Ba$_2$HBr$_2$F (space group P$\bar{4}$m2, tetragonal) / r2SCAN+rVV10 (remark: without LO-TO splitting) / top zone-centre optical mode 831 cm-1
C$_{12}$H$_{14}$N$_4$O$_6$Zn (space group P$\bar{1}$, triclinic), P = 0.5 GPa / r2SCAN+D3(BJ) (remark: without LO-TO splitting) / top zone-centre optical mode 3429 cm-1
W$_2$N (space group R$\bar{3}$m, rhombohedral), P = 8 GPa / GGA-PBEsol (remark: without LO-TO splitting) / top zone-centre optical mode 665 cm-1
Co$_3$Se$_4$O$_{10}$Cl$_2$ (space group C2/m, monoclinic) / r2SCAN+U (remark: without LO-TO splitting) / top zone-centre optical mode 867 cm-1